First-principles data

- tetragonal ZnGaAl2 (P4/mmm, tetragonal): r2SCAN colour CIELAB (L*) 96, colour CIELAB (a*) 0.00, colour CIELAB (b*) 0.00, colour CIELAB (C*) 0.00
- Al3CO2 (P3): r2SCAN+rVV10 volume 10 Å³ per atom
- VN/GaN(10-10) Schottky junction: r2SCAN with HSE06 band edges (remark: this method failed its lab check) electron barrier 0.97 eV, hole barrier 2.18 eV
- trigonal AgZnRhF6 (P-31c, trigonal), free carriers (electrons): HSE06+SOC (remark: The electrons are so heavy that they may hop rather than move in bands, which the calculation assumes) Seebeck coefficient at 300 K (doping 1e+18 per cm³) -779 μV/K, Seebeck coefficient at 300 K (doping 1e+19 per cm³) -581 μV/K, Seebeck coefficient at 300 K (doping 1e+20 per cm³) -383 μV/K, Seebeck coefficient at 300 K (doping 1e+21 per cm³) -187 μV/K
- orthorhombic Ti2TaC3 (Immm, orthorhombic): LDA volume 10 Å³ per atom
- tetragonal ordered Ca0.8Sr0.2O (I4/m, tetragonal): DD-r2SCANH calculated smallest direct gap 6.658 eV
- rhombohedral Ba3Ga3As5 (R-3c, rhombohedral): r2SCAN+rVV10 formation energy -1.0 eV per atom
- tetragonal ZrP2S6 (P4_2/m, tetragonal), evaluated at temperature T = 300 K: r2SCAN cubic forces at classical thermal displacements percent of harmonic 15, four phonon percent of heat carrying phonons scattering 9, tunnelling percent of conductivity 8
- triclinic selenium disulfide (P1, triclinic): r2SCAN+SOC undoped carriers of each sign (900 K) 4.7e+15 per cm³
- Co-B-Zr metallic glass (7 at.% B and 7 at.% Zr, balance Co): r2SCAN (remark: a learned potential made the glass) harmonic heat capacity (100 K) 0.228 J/(g K), harmonic heat capacity (150 K) 0.308 J/(g K), harmonic heat capacity (200 K) 0.350 J/(g K), harmonic heat capacity (250 K) 0.375 J/(g K), harmonic heat capacity (300 K) 0.390 J/(g K), harmonic heat capacity (400 K) 0.407 J/(g K)
- Mg3HgTe4 (P-43m), electrons: r2SCAN+SOC highest power factor over relaxation time (300 K) 3.2 ×10¹⁰ W/(m K² s), highest power factor over relaxation time (600 K) 8.8 ×10¹⁰ W/(m K² s), highest power factor over relaxation time (900 K) 16 ×10¹⁰ W/(m K² s)
- tetragonal ZrGaSe (P4/nmm, tetragonal): HSE06 density of states within about 0.2 eV of the Fermi level 0.304 states/eV per atom